{"compound": "Rb₂LiYF₆", "space_group": "Fm-3m", "method": "HSE", "calculated minimum direct energy gap [eV]": 9.35, "calculated band-gap energy (incl. SOC) [eV]": 9.34}